compound & symmetry & system & functional & remark & result \\
\hline
Fe2Rh5Pt & I4/mmm & - & DFT-r2SCAN & - & magnetisation 0.89 T; spin polarisation at Fermi level -4 % \\
Y$_{2}$VO$_{4}$(AsO$_{4}$) & No. 119 & - & DFT-r2SCAN & - & isochoric specific heat at 298 K 0.510 J/(g K) \\
NbPd$_{6}$Te & No. 123 & - & DFT-r2SCAN & - & reflectance (450 nm) 56 %; reflectance (550 nm) 60 %; reflectance (633 nm) 58 %; reflectance (650 nm) 58 % \\
Ag2PbP2O7 & P-1 & - & DFT-r2SCAN & - & electron effective mass 1.30 m_e \\
Mn6WO12 & R-3 & temperature: 300 & Boltzmann equation in r2SCAN & - & mean width of the phonons, as a share of their frequency, in r2SCAN at 300 K 8.3 % \\
MgSc$_{2}$HfO$_{6}$ & No. 146 & - & DFT-r2SCAN & - & energy above hull 49 meV/atom; cohesive energy 6.93 eV/atom; density 5.58 g/cm³; formation energy with spin-orbit coupling -3.614 eV/atom \\
wurtzite AlN & - & pair made of a substitutional beryllium impurity at the aluminum site and a substitutional sulfur impurity at the nitrogen site (Be$_{\mathrm{Al}}$–S$_{\mathrm{N}}$) & DFT-HSE06 & - & net spin moment (charge +1) 1 μB; net spin moment (charge 0) 0 μB \\
HfO$_{2}$ with a CoZn overlayer & - & - & DFT-r2SCAN & a learned potential made the glass & work function of the parted electrode 4.09 eV; unrelaxed work of separation 1.04 J/m² \\
Ba$_{3}$YIn$_{4}$ & No. 123 & - & DFT-r2SCAN & - & field gradient Vzz (Y) 5.71 ×10²¹ V/m²; field gradient's asymmetry (Y) 0.00 \\
La$_{8}$NiCu$_{2}$ & No. 12 & - & DFT-r2SCAN & - & permittivity at 633 nm (ε1) -11; permittivity at 633 nm (ε2) 24 \\
Rb$_{14}$Ba$_{2}$O$_{9}$ & No. 147 & - & r2SCAN+rVV10 shifted to the HSE06 gap & - & refractive index at long wavelengths 1.78; electronic permittivity 3.17; refractive index at 589 nm 1.85; birefringence at long wavelengths 0.004; birefringence at 589 nm 0.006; onset of direct absorption at 1 per μm 3.18 eV \\
F-43m CdSe(110) on R3m GeTe(11-20), fit 2 & - & - & r2SCAN+rVV10 with HSE06 band edges & - & valence offset (film less substrate) -1.06 eV; conduction offset (film less substrate) -0.374 eV \\
Sr2Cd2SbAsF2 & P4mm & - & r2SCAN+rVV10 & - & formation energy -2.03 eV/atom \\
C9H14ClNO4S2 & P-1 & - & DFT-HSE06 & - & computed band gap 4.77 eV \\
Ti2Te3 & R-3 & -3% biaxial strain in the (10-10) plane & DFT-HSE06 & - & computed band gap 0.00 eV \\
Ba$_{5}$Pt$_{2}$O$_{9}$ & No. 150 & T/K = 300 & DFT-r2SCAN & - & lattice thermal conductivity 1.8 W/(m K); isotopically pure lattice thermal conductivity 1.8 W/(m K); lattice thermal conductivity in 100 nm grains 1.4 W/(m K); lattice thermal diffusivity 0.84 mm²/s; isochoric heat capacity 2.09 MJ/(m³ K); heat capacity weighted anharmonic linewidth percent of frequency 2.0 \\
GeSi$_{64}$ & No. 215 & T/K = 600 & DFT-r2SCAN & - & frequency below which heat is carried (50%) 125 cm-1; frequency below which heat is carried (90%) 270 cm-1 \\
V$_{3}$Ni$_{20}$B$_{6}$ & No. 225 & - & DFT-r2SCAN & - & electrons per atom (filled shells, V 3d) 3.9; band centre from the Fermi level (filled shells, V 3d) -2.55 eV; electrons per atom (filled shells, Ni 3d) 8.8; band centre from the Fermi level (filled shells, Ni 3d) -2.43 eV; electrons per atom (filled shells, B 2p) 2.9; band centre from the Fermi level (filled shells, B 2p) -4.96 eV \\
CdSnBiSb & No. 24 & - & DFT-r2SCAN & - & computed band gap 0.00 eV \\
TaRhGe & No. 216 & T/K = 600 & DFT-r2SCAN & - & cubic forces at classical thermal displacements percent of harmonic 16; four phonon percent of heat carrying phonons scattering 5; tunnelling percent of conductivity 1 \\
CdZn$_{2}$Se$_{3}$ & No. 9 & - & r2SCAN+rVV10 & - & formation energy -0.79 eV/atom \\
Fe$_{2}$Co & No. 63 & - & DFT-r2SCAN & - & permittivity at 633 nm (ε1) -1.1; permittivity at 633 nm (ε2) 19 \\
MnTa$_{2}$Te$_{4}$ & No. 12 & - & DFT-r2SCAN & - & computed band gap 0.00 eV \\
PdCu & No. 123 & keeping the AuCu lattice & DFT-PBEsol & - & lowest optical phonon at the zone centre (negative if imaginary) 145.3 cm⁻¹ \\
Y$_{2}$RhPd & No. 225 & (110) slab, 4.8 Å thin film & DFT-r2SCAN & doubtful & work function 3.10 eV \\
Ba$_{5}$PtSe$_{4}$ & No. 139 & T/K = 300 & r2SCAN+rVV10 & - & median free path (heat carriers) 24 nm; median speed (heat carriers) 1.5 km/s; median lifetime (heat carriers) 15 ps \\
ScGa$_{3}$N$_{4}$ & No. 8 & substitutional silicon impurity at the gallium site (Si$_{\mathrm{Ga}}$), 2a site at (0.5, 0, 0.49) & DD-RSH-CAM & further charges may be stable & transition level above valence band (+1/0) 3.72 eV; transition level below conduction band (+1/0) 0.03 eV \\
Y$_{2}$Si$_{3}$O$_{3}$N$_{4}$ & No. 113 & - & an estimate of Ce³⁺'s light (r2SCAN+U ΔSCF and a learned potential's force constants, scaled to measurement) & - & estimated energy of Ce³⁺'s 5d-4f emission 2.63 eV \\
SmAuAs$_{2}$ & No. 62 & - & DFT-r2SCAN & - & interband ε2 (0.5 eV) 18; interband ε2 (0.75 eV) 18; interband ε2 (1 eV) 14; interband ε2 (1.25 eV) 19; interband ε2 (1.5 eV) 19; interband ε2 (2 eV) 20 \\
Sc$_{2}$MgPt$_{3}$ & No. 123 & - & DFT-r2SCAN & - & states at Fermi level with spin-orbit coupling 0.43 per eV per atom; cohesive energy with spin-orbit coupling 5.35 eV/atom \\
LuInOSe2 & P4/nmm & - & DFT-PBEsol & without LO-TO splitting & highest zone-center phonon 509 cm-1 \\
Tc2O3Br4 & C2/m & - & r2SCAN+rVV10 & - & magnetic moment 0.00 μB/atom \\